- O8 U3 (Cmmm, orthorhombic): PBEsol+U position of the strongest infrared absorption line 467 cm^-1, I<sub>IR</sub> of the most intense line 5381 km/mol per formula unit, total IR intensity per unit volume 122.13 km/mol per Å³, relative contribution of the strongest band to the total infrared intensity 26 %, maximum zone-center phonon frequency without the nonanalytic correction 725 cm^-1